Computed values

1. CrAu<sub>2</sub>Ni (No. 119), ε_[110] = -3.6%, uniaxial: r²SCAN net moment 0.00 μB per atom
2. Ba<sub>2</sub>YFe<sub>3</sub>O<sub>8</sub> (No. 123), 600 K: r²SCAN+U lattice thermal conductivity within one 100 nm grain (a) 2.5 W/(m K), lattice thermal conductivity within one 100 nm grain (b) 2.5 W/(m K), lattice thermal conductivity within one 100 nm grain (c) 1.3 W/(m K)
3. Mg2Pd3Sb (P-3m1), -1.2% biaxial strain in the (0001) plane: OFR2 volume 16.1 Å³ per atom
4. Ca<sub>4</sub>ScTe<sub>5</sub> (No. 139): r²SCAN+rVV10 reflectance (450 nm) 28 %, reflectance (550 nm) 22 %, reflectance (633 nm) 19 %, reflectance (650 nm) 18 %
5. SnHf2S5Te (P3m1): rev-vdW-DF2 density of states within about 0.2 eV of the Fermi level 0.369 states/eV per atom
6. NaNbN<sub>2</sub> (No. 166), non-spin-polarized: r²SCAN computed band gap 1.33 eV
7. Ti<sub>2</sub>RhAu (No. 139): r²SCAN mean field temperature 292 K, Curie Weiss temperature 235 K, magnon bandwidth 583 meV
8. Ba<sub>2</sub>Pt<sub>6</sub>AlGe (No. 12): r²SCAN electrons per atom (filled shells, Ge 4s) 1.4, band centre from the Fermi level (filled shells, Ge 4s) -9.44 eV, electrons per atom (filled shells, Ge 4p) 3.0, band centre from the Fermi level (filled shells, Ge 4p) -3.81 eV
9. CsC8 (P6/mmm): r²SCAN energy of formation -0.08 eV per atom [lab value: CsC8 (phase not stated): formation enthalpy = -84.5 kJ/mol (from graphite and excess metal)]
10. PbN2I2 (C2/m): r²SCAN shifted to the HSE06 gap + spin-orbit coupling computed onset above band gap 0.19 eV, onset of direct absorption at 10 per μm 2.70 eV, direct absorption at 589 nm 0.00 per μm, efficiency of an ideal solar cell 0.5 μm thick by direct absorption 9.0 %
11. Sr2CaOsO6 (P21/c): r²SCAN largest spin moment within a sphere 0.87 μB, best other order less best altermagnet -32 meV per magnetic atom
12. WBi (No. 115): r²SCAN+rVV10 density 13.36 g/cm³, energy above competing phases 56 meV/atom, cohesive energy 5.42 eV/atom, states at Fermi level 0.44 per eV per atom
13. Ca<sub>2</sub>AlO<sub>3</sub>Br (No. 129): r²SCAN+rVV10 energy above hull 0.0 meV/atom, cohesive energy 5.74 eV/atom, density 3.84 g/cm³
14. Ca<sub>8</sub>RhPt<sub>2</sub> (No. 8): r²SCAN plasma frequency 2.07 eV, rms Fermi velocity 3.33 ×10⁵ m/s, resistivity times mean free path 40.5 ×10⁻¹⁶ Ω m², lowest plasma frequency 1.84 eV, highest plasma frequency 2.37 eV, resistivity times mean free path along best axis 30.6 ×10⁻¹⁶ Ω m²
15. Au<sub>3</sub>Ag<sub>5</sub>In<sub>4</sub> (No. 156), neutral point defect Va<sub>Ag</sub> (next to 9 Ag and 3 In), supercell size: 48 atoms, reference: pure elements: GGA-PBEsol defect formation energy 0.70 eV
16. ScZrRhZn (No. 216): r²SCAN energy of formation -0.61 eV per atom
17. Ba<sub>8</sub>Y<sub>4</sub>CuW<sub>3</sub>O<sub>24</sub> (No. 139): HSE computed band gap 2.35 eV
18. Ca<sub>3</sub>Co<sub>2</sub>H<sub>12</sub> (No. 164): r²SCAN mean electron mass 1.10 electron masses
19. LiO4Cl (P42/nmc): GGA-PBEsol density 2.047 g/cm³, mean distance to the nearest neighbour 1.559 Å, lattice constant c 5.141 Å [lab value: LiO4Cl (orthorhombic, Pnma): density = 2.43 g/cm³ (293 K)]
20. Ti4Co3Ir (R-3m): r²SCAN net moment 0.45 μB per atom
21. LaAu<sub>3</sub>F<sub>12</sub> (No. 167): r²SCAN energy above hull 0.0 meV/atom, cohesive energy 3.57 eV/atom, density 5.98 g/cm³, formation energy with spin-orbit coupling -2.043 eV/atom
22. LiHfIrSn (F-43m): AM05 bulk modulus 159 GPa
23. C4H10BClN2O (P-1): r²SCAN+rVV10 mean Bader charge (C) 0.35 e, mean Bader charge (H) -0.01 e, mean Bader charge (B) 1.98 e, mean Bader charge (O) -0.73 e, mean Bader charge (N) -1.11 e, mean Bader charge (Cl) -0.31 e
24. Ba<sub>2</sub>SrCa (No. 71): r²SCAN nearest neighbours (Sr–Ca) 4.17 Å, nearest neighbours (Ba–Ca) 4.18 Å